r2SCAN meta-GGA run on tetragonal CdIn2GeN4 in #121 finished: lowest optical phonon frequency at Γ (imaginary shown as negative) = 116.7 1/cm
r2SCAN meta-GGA run on trigonal BaMgCu2Al2 in #164 finished: lowest optical phonon frequency at Γ (imaginary shown as negative) = 74.34 1/cm
DFT (PBEsol) run on rhombohedral Sr2AuP in #166 finished: lowest optical phonon frequency at Γ (imaginary shown as negative) = 66.55 1/cm
PET-OMAD-S (machine-learned potential) run on trigonal V4As2CN in #164 finished: lowest optical phonon frequency at Γ (imaginary shown as negative) = 127.3 1/cm
MACE-MPA-0 (machine-learned potential) run on trigonal In2GaN2As in #156, shear strain of +1.5% between the [1-100] and [11-20] directions finished: lowest optical phonon frequency at Γ (imaginary shown as negative) = 56.19 1/cm
DFT (PBEsol) run on HgIn4P4S in R3m finished: lowest optical phonon frequency at Γ (imaginary shown as negative) = 24.45 1/cm
DFT-LDA run on RbKBr2 in Fm-3m finished: lowest optical phonon frequency at Γ (imaginary shown as negative) = 94.15 1/cm
SevenNet-l3i5 (machine-learned potential) run on tetragonal CaTi2Ir2 in #139, at a pressure of 7.5 GPa finished: lowest optical phonon frequency at Γ (imaginary shown as negative) = 72.78 1/cm